Calculated properties

| Formula | Space group | System | Functional | Result |
|---|---|---|---|---|
| LaAsO4 | I41/amd | - | a learned potential, quasi-harmonic to first order, at constant pressure, without any electrons' part, on a structure that the potential relaxed and DFT didn't | Cp at room temperature (MLIP) 111.6 J/(mol K) |
| Pt₃Mg₂Ge₂ | R3m, No. 160 | - | r2SCAN meta-GGA | distance to the convex hull 118 meV/atom; cohesive energy (E_coh) 4.63 eV/atom; electronic density of states at the Fermi level N(EF) 0.61 per eV per atom; band value of the electronic specific heat coefficient 10.15 mJ/(mol K²); theoretical density 11.13 g/cm³; ΔEf with SOC -0.566 eV/atom |
| CuPd₄Mn₃ | Fmmm, No. 69 | - | r2SCAN meta-GGA | distance to the convex hull 0.0 meV/atom; cohesive energy (E_coh) 4.21 eV/atom; electronic density of states at the Fermi level N(EF) 0.23 per eV per atom; band value of the electronic specific heat coefficient 4.40 mJ/(mol K²); theoretical density 9.45 g/cm³ |
| Ag₃Ca₆Si₅ | Cm, No. 8 | - | r2SCAN meta-GGA | distance to the convex hull 3 meV/atom; cohesive energy (E_coh) 3.68 eV/atom; electronic density of states at the Fermi level N(EF) 0.38 per eV per atom; band value of the electronic specific heat coefficient 12.6 mJ/(mol K²); theoretical density 3.63 g/cm³ |
| Ru₂TaSc | P4/mmm, No. 123 | - | r2SCAN meta-GGA | distance to the convex hull 20 meV/atom; cohesive energy (E_coh) 6.80 eV/atom; electronic density of states at the Fermi level N(EF) 0.19 per eV per atom; band value of the electronic specific heat coefficient 1.80 mJ/(mol K²); theoretical density 11.2 g/cm³; ΔEf with SOC -0.665 eV/atom |
| Pt₂Ni₁₃ | P-1, No. 2 | - | r2SCAN meta-GGA | distance to the convex hull 91 meV/atom; cohesive energy (E_coh) 4.75 eV/atom; electronic density of states at the Fermi level N(EF) 0.94 per eV per atom; band value of the electronic specific heat coefficient 33.3 mJ/(mol K²); theoretical density 10.9 g/cm³; ΔEf with SOC 0.043 eV/atom |
| CrGeSe3 | R-3 | - | r2SCAN+rVV10 | phonon entropy at 50 K 17.0 J/(mol K); phonon entropy at 100 K 54.5 J/(mol K); phonon entropy at 200 K 119.5 J/(mol K); phonon entropy at 298 K 164.0 J/(mol K); phonon entropy at 600 K 248.0 J/(mol K); phonon entropy at 1000 K 311.0 J/(mol K) |
| EuNiH3 | Pm-3m | - | r2SCAN meta-GGA | distance to the convex hull 20 meV/atom; cohesive energy (E_coh) 3.27 eV/atom; electronic density of states at the Fermi level N(EF) 0.43 per eV per atom; band value of the electronic specific heat coefficient 5.10 mJ/(mol K²); theoretical density 7.57 g/cm³ |
| AgC₂N₂H₄S | P-1, No. 2 | - | r2SCAN+rVV10 | phonon entropy at 50 K 30 J/(mol K); phonon entropy at 100 K 69 J/(mol K); phonon entropy at 200 K 129 J/(mol K); phonon entropy at 298 K 174 J/(mol K); phonon entropy at 600 K 276 J/(mol K); phonon entropy at 1000 K 370 J/(mol K) |
| Al₆CoGe₂ | P-6, No. 174 | uniaxial strain ε = -3% along [11-20] | PBEsol+DMFT | Sommerfeld coefficient γ 8.037 mJ/(mol K²) |
| Y₅Sr | Cm, No. 8 | - | r2SCAN meta-GGA | distance to the convex hull 92 meV/atom; cohesive energy (E_coh) 3.64 eV/atom; electronic density of states at the Fermi level N(EF) 0.99 per eV per atom; band value of the electronic specific heat coefficient 14.04 mJ/(mol K²); theoretical density 4.10 g/cm³ |
| AlFe₄VSi₂ | R-3m, No. 166 | - | r2SCAN meta-GGA | heat capacity at 50 K and constant volume 7.2 J/(mol K); heat capacity at 100 K and constant volume 54.4 J/(mol K); heat capacity at 200 K and constant volume 133.6 J/(mol K); heat capacity at 298 K and constant volume 164.8 J/(mol K); heat capacity at 600 K and constant volume 190.4 J/(mol K); heat capacity at 1000 K and constant volume 196.0 J/(mol K) |
| RhW₄ | I4/mmm, No. 139 | - | PBEsol+DMFT | Sommerfeld coefficient γ 17.175 mJ/(mol K²) |
| Ru₃NiSb₁₂ | R-3, No. 148 | - | r2SCAN+rVV10 | distance to the convex hull 37 meV/atom; cohesive energy (E_coh) 3.84 eV/atom; electronic density of states at the Fermi level N(EF) 0.64 per eV per atom; band value of the electronic specific heat coefficient 24.2 mJ/(mol K²); theoretical density 7.68 g/cm³; ΔEf with SOC -0.178 eV/atom |
| SnPdTe | Pbca, No. 61 | - | r2SCAN meta-GGA | distance to the convex hull 0.0 meV/atom; cohesive energy (E_coh) 3.66 eV/atom; electronic density of states at the Fermi level N(EF) 0.16 per eV per atom; band value of the electronic specific heat coefficient 1.11 mJ/(mol K²); theoretical density 8.14 g/cm³; ΔEf with SOC -0.442 eV/atom |
| GaVTa | Imma, No. 74 | - | PBEsol+DMFT | Sommerfeld coefficient γ 6.552 mJ/(mol K²) |